- Hf5N5SO (Cm, No. 8): DFT (PBE) conventional cell volume (Z = 2) 315.2 Å³
- La6N2Se3S (C2, No. 5): HSE06 hybrid DFT unit-cell volume 581.2 Å³, number of formula units Z 2
- BaSrAg2Zn2 (P-3m1, No. 164): DFT (PBEsol) unit cell volume 156.7 Å³, number of formula units Z 1
- aluminum: r2SCAN meta-GGA cell volume V 63.71 Å³, number of atoms in the cell 4
- MnCoAl2 (P4/mmm): DFT (PBE) volume of the unit cell (Z = 1) 49.42 Å³
- AgSe (Pbca, No. 61): r2SCAN meta-GGA cell volume 368.0 Å³, number of formula units Z 8
- barium chloride (P-62m, No. 189): PET-OMAD-S (machine-learned potential) unit cell volume 254.0 Å³, number of atoms in the cell 9
- B1 calcium sulfide: DFT-LDA unit cell volume 173.3 Å³, number of atoms in the cell 8
- GaAsCl (P-3m1, No. 164): r²SCAN+rVV10 cell volume 155.9 Å³, number of formula units Z 2
- copper iron sulfide (I-42d, No. 122): vdW-DF2 volume of the unit cell 314.7 Å³, number of formula units Z 4, volume per atom 19.67 Å³
- alpha-lanthanum sesquisulfide: r2SCAN meta-GGA unit cell volume (Z = 4) 505.4 Å³
- Pd5PtGe3 (Amm2, No. 38): DFT (PBE) unit cell volume 279.4 Å³, number of formula units Z 2, volume per atom 15.52 Å³
- CaAuB (P-6m2): DFT (PBEsol) cell volume 53.24 Å³, number of atoms in the cell 3, volume per atom 17.75 Å³
- HfRe2 (P6_3/mmc, No. 194): r2SCAN meta-GGA unit-cell volume 205.2 Å³, number of formula units Z 4
- Al4NSb3 (P-4m2): MACE-MPA-0 (machine-learned potential) (remark: doubtful: it relaxed to a cell whose proportions differ from the given one's by over 8%) cell volume (8 atoms) 185.3 Å³
- CsAgCdH4 (F-43m, No. 216): r2SCAN meta-GGA volume of the unit cell (28 atoms) 608.7 Å³